At the r2SCAN level, monoclinic Sc2Hf2C3 (scandium hafnium carbide) (C2/m, #12) shows a unit-cell volume (Z = 2) of 204.0 Å³ and a volume per atom of 14.57 Å³.